| crystal | space group | system | theory | remark | result |
|---|---|---|---|---|---|
| glassy Si-Y-O-N (cation ratio Si:Y = 81:19, N/(N+O) = 0.77) | - | - | DFT (r2SCAN) | a learned potential made the glass | static dielectric constant 11.346 |
| MgSeO4 (magnesium selenate) | Cmcm | Cr_Mg, assuming phase equilibrium with the bulk decomposition products | r2SCAN with HSE06 band edges | further charges may be stable | formation energy with Fermi level in mid gap 1.44 eV |
| Ho3 Ni2 Si3 | Cmcm | - | DFT (r2SCAN) | - | energy of formation -0.88 eV/atom |
| Cu2 Ga1 Se1 Te2 | Cc | - | r2SCAN+rVV10 | - | elastic constant (C44) 13.0 GPa; elastic constant (C55) 17.9 GPa; elastic constant (C66) 25.5 GPa; elastic constant (C15) 7.2 GPa; elastic constant (C25) -6.4 GPa; elastic constant (C35) -1.7 GPa |